crystal; symmetry; functional; remark; result; observed
C10H22N4S2; P2_1/c; r²SCAN+rVV10; -; "energy above the hull (EAH) 170 meV atom⁻¹; E_coh 4.15 eV atom⁻¹; mass per unit volume 1.23 g cm⁻³"; -
SnCeCsSe3; P2_1/m; r²SCAN+rVV10; -; "energy above the hull (EAH) 23 meV atom⁻¹; E_coh 4.27 eV atom⁻¹; mass per unit volume 4.79 g cm⁻³; SOC-corrected formation energy -1.482 eV atom⁻¹"; -
PdCuLi2F6; P1; r²SCAN; -; "energy above the hull (EAH) 29 meV atom⁻¹; E_coh 3.86 eV atom⁻¹; mass per unit volume 4.46 g cm⁻³"; -
RbTlGeS3; C2/m; r²SCAN+rVV10; -; "energy above the hull (EAH) 0.0 meV atom⁻¹; E_coh 3.57 eV atom⁻¹; mass per unit volume 4.49 g cm⁻³; SOC-corrected formation energy -0.796 eV atom⁻¹"; -
Sr3Ga3N5; P-1; r²SCAN; -; "energy above the hull (EAH) 0.0 meV atom⁻¹; E_coh 4.21 eV atom⁻¹; mass per unit volume 5.34 g cm⁻³"; density 5.322 g/cm³ (triclinic, X-ray density)
C4H6CoO6; P2_1/c; r²SCAN+U+rVV10; -; "energy above the hull (EAH) 152 meV atom⁻¹; mass per unit volume 2.35 g cm⁻³"; -
TmSbO4; P2_1/c; r²SCAN; 4f levels left out; "energy above the hull (EAH) 0.0 meV atom⁻¹; mass per unit volume 8.10 g cm⁻³; SOC-corrected formation energy -2.664 eV atom⁻¹"; -
MnSr2Ge2O7; P-42_1m; r²SCAN+U; -; "energy above the hull (EAH) 0.0 meV atom⁻¹; mass per unit volume 4.42 g cm⁻³"; -
PtCs2Br2Cl4; I4/mmm; r²SCAN+rVV10; -; "energy above the hull (EAH) 2 meV atom⁻¹; E_coh 3.24 eV atom⁻¹; mass per unit volume 4.65 g cm⁻³; SOC-corrected formation energy -1.474 eV atom⁻¹"; -
Cr2GaTlO8; P-3m1; r²SCAN; -; "energy above the hull (EAH) 13 meV atom⁻¹; E_coh 4.65 eV atom⁻¹; mass per unit volume 4.50 g cm⁻³; SOC-corrected formation energy -1.752 eV atom⁻¹"; -
PSe; C2/m; r²SCAN+rVV10; -; "energy above the hull (EAH) 76 meV atom⁻¹; E_coh 3.13 eV atom⁻¹; mass per unit volume 3.33 g cm⁻³"; -
NpAcNa2Cl8; P2/m; r²SCAN+rVV10; -; "energy above the hull (EAH) 60 meV atom⁻¹; E_coh 4.28 eV atom⁻¹; mass per unit volume 4.16 g cm⁻³; SOC-corrected formation energy -2.452 eV atom⁻¹"; -
Cs2NpF7; C2/c; r²SCAN+U; -; "energy above the hull (EAH) 0.0 meV atom⁻¹; mass per unit volume 5.69 g cm⁻³"; -
K2GeTe3; P-1; r²SCAN+rVV10; -; "energy above the hull (EAH) 22 meV atom⁻¹; E_coh 2.97 eV atom⁻¹; mass per unit volume 3.96 g cm⁻³; SOC-corrected formation energy -0.734 eV atom⁻¹"; -
Ca2As2O7; P-1; r²SCAN; -; "energy above the hull (EAH) 0.0 meV atom⁻¹; E_coh 4.99 eV atom⁻¹; mass per unit volume 3.97 g cm⁻³"; -
orthorhombic Cu4O9As2; -; r²SCAN+U; -; "energy above the hull (EAH) 8 meV atom⁻¹; mass per unit volume 4.96 g cm⁻³"; -